Calculated properties

- a-As18Sb11Sn8Se63: r²SCAN+rVV10 (remark: a learned potential made the glass; this method failed its lab check; its conductivities tend to be low) kAF (T = 100 K) 0.137 W/m-K, kAF (T = 150 K) 0.146 W/m-K, kAF (T = 200 K) 0.150 W/m-K, kAF (T = 250 K) 0.152 W/m-K, kAF (T = 400 K) 0.154 W/m-K, kAF (T = 500 K) 0.154 W/m-K
- ordered Hg0.5Cd0.5O (C2/m): r²SCAN me* 0.37 mₑ
- Sr2InGaO5 (Cmc21): r²SCAN frequency of the most intense Raman mode 510 cm⁻¹, percentage of the total Raman spectral area in the strongest line 14, Raman efficiency (strongest line) 28 ×10⁻⁹ per cm per sr, summed Raman efficiency ΣS_i (all peaks) 190 ×10⁻⁹ per cm per sr, isotropic average of the electronic dielectric tensor 3.84
- Ca4PtGa (C2/c): r²SCAN density of states at the Fermi level 0.62 per eV per atom
- Y3Mg3Rh2Cu (P-62m): r²SCAN modulus of elasticity in shear 28.7 GPa, E-modulus 76.6 GPa, negative ratio of transverse to axial strain 0.34, ρ_calc 5.42 g/cm3, K 77.9 GPa, universal elastic anisotropy index 0.40
- δ-BIBO: r²SCAN maximum phonon wavenumber 1331 cm⁻¹, highest LO phonon frequency at Γ 1331 cm⁻¹, DOS-weighted average phonon frequency ωav 608 cm⁻¹, TD derived from the average phonon frequency 1167 K, largest gap in the vibrational density of states (VDOS) 0 cm⁻¹, zero-point energy 113.2 meV atom⁻¹
- Ni2Sn3 (P63/mmc): rMS-RPBEl electronic density of states near the Fermi level (within about 0.2 eV) 0.337 states/eV per atom
- Ru2CuPtO8 (Immm), -1% biaxial strain in the (100) plane: r²SCAN-L electronic density of states near the Fermi level (within about 0.4 eV) 0.623 states/eV per atom